Within HSE06 hybrid DFT, PdCaF6 [R-3, #148] is found to have a theoretical minimum vertical gap between the valence and conduction bands of 4.51 eV and a theoretical electronic band gap Eg with SOC included of 4.48 eV.